Calculated properties

Task: estimate the RPBE result for the rock-salt manganese mononitride (100) surface in Fm3̄m, No. 225.
Answer: energy of oxygen adsorption with the revised Perdew–Burke–Ernzerhof (RPBE) functional 1.75 eV